Calculated properties

BEEF-vdW run on orthorhombic yttrium nickelate perovskite finished: net magnetic moment = 0.88 μB per formula unit
r2SCAN+rVV10 run on BiPbTe₄ [P3̄m1, No. 164] finished: magnetic moment = 0.00 μB per formula unit